C8H5CuN7O2 in No. 2 was studied in r2SCAN+rVV10 shifted to the HSE06 gap, where its onset of direct absorption at 1 per μm equals 3.71 eV, its calculated onset above band gap equals 0.44 eV, its onset of direct absorption at 10 per μm equals 4.98 eV, its direct absorption at 589 nm equals 0.00 per μm and its efficiency of an ideal solar cell 0.5 μm thick by direct absorption equals 0.4 %.
Within r2SCAN+U+rVV10 shifted to the HSE06 gap, AgBiMnCl6 in No. 163 is found to have an onset of direct absorption at 1 per μm of 4.20 eV, a calculated onset above band gap of 0.18 eV, an onset of direct absorption at 10 per μm of 4.56 eV, a direct absorption at 589 nm of 0.00 per μm and an efficiency of an ideal solar cell 0.5 μm thick by direct absorption of 0.0 %.
Within r2SCAN shifted to the HSE06 gap, Al2MoO4(SeO3)2 in No. 62 is found to have an onset of direct absorption at 1 per μm of 5.02 eV, a calculated onset above band gap of 0.03 eV, an onset of direct absorption at 10 per μm of 5.40 eV, a direct absorption at 589 nm of 0.00 per μm and an efficiency of an ideal solar cell 0.5 μm thick by direct absorption of 0.0 %.
CaLa2F8 in No. 12 was studied in r2SCAN shifted to the HSE06 gap, where its onset of direct absorption at 1 per μm equals 9.76 eV, its calculated onset above band gap equals 0.06 eV, its onset of direct absorption at 10 per μm equals 9.96 eV, its direct absorption at 589 nm equals 0.00 per μm and its efficiency of an ideal solar cell 0.5 μm thick by direct absorption equals 0.0 %.
Within r2SCAN shifted to the HSE06 gap, Ho4Si2O7S3 in I41/amd (remark: 4f levels left out) is found to have an onset of direct absorption at 1 per μm of 3.97 eV, a calculated onset above band gap of 0.35 eV, an onset of direct absorption at 10 per μm of 4.47 eV, a direct absorption at 589 nm of 0.00 per μm and an efficiency of an ideal solar cell 0.5 μm thick by direct absorption of 0.1 %.
Within r2SCAN shifted to the HSE06 gap, Na2ZnSnO4 in No. 10 is found to have an onset of direct absorption at 1 per μm of 4.48 eV, a calculated onset above band gap of 1.09 eV, an onset of direct absorption at 10 per μm of 5.03 eV, a direct absorption at 589 nm of 0.00 per μm and an efficiency of an ideal solar cell 0.5 μm thick by direct absorption of 0.1 %.
Within r2SCAN+rVV10 shifted to the HSE06 gap, C4H10ClN in Pnma is found to have an onset of direct absorption at 1 per μm of 6.80 eV, a calculated onset above band gap of 0.19 eV, an onset of direct absorption at 10 per μm of 7.24 eV, a direct absorption at 589 nm of 0.00 per μm and an efficiency of an ideal solar cell 0.5 μm thick by direct absorption of 0.0 %.
Ca(OH)Cl in No. 186 was studied in r2SCAN shifted to the HSE06 gap, where its onset of direct absorption at 1 per μm equals 6.91 eV, its calculated onset above band gap equals 0.02 eV, its onset of direct absorption at 10 per μm equals 7.77 eV, its direct absorption at 589 nm equals 0.00 per μm and its efficiency of an ideal solar cell 0.5 μm thick by direct absorption equals 0.0 %.
K4Zr5O12 in No. 164 was studied in r2SCAN shifted to the HSE06 gap, where its onset of direct absorption at 1 per μm equals 5.48 eV, its calculated onset above band gap equals 0.84 eV, its onset of direct absorption at 10 per μm equals 5.73 eV, its direct absorption at 589 nm equals 0.00 per μm and its efficiency of an ideal solar cell 0.5 μm thick by direct absorption equals 0.0 %.
RbK2AgBr4 in Cmcm was studied in r2SCAN+rVV10 shifted to the HSE06 gap, where its onset of direct absorption at 1 per μm equals 4.29 eV, its calculated onset above band gap equals 0.07 eV, its onset of direct absorption at 10 per μm equals 4.88 eV, its direct absorption at 589 nm equals 0.00 per μm and its efficiency of an ideal solar cell 0.5 μm thick by direct absorption equals 0.0 %.
C14H28Li4O20 in P-1 was studied in r2SCAN+rVV10 shifted to the HSE06 gap, where its onset of direct absorption at 1 per μm equals 3.75 eV, its calculated onset above band gap equals 0.01 eV, its onset of direct absorption at 10 per μm equals 3.75 eV, its direct absorption at 589 nm equals 0.00 per μm and its efficiency of an ideal solar cell 0.5 μm thick by direct absorption equals 0.3 %.
Within r2SCAN+rVV10 shifted to the HSE06 gap, C17H9ClN2O2 in No. 2 is found to have an onset of direct absorption at 1 per μm of 3.54 eV, a calculated onset above band gap of 0.23 eV, an onset of direct absorption at 10 per μm of 3.90 eV, a direct absorption at 589 nm of 0.00 per μm and an efficiency of an ideal solar cell 0.5 μm thick by direct absorption of 1.2 %.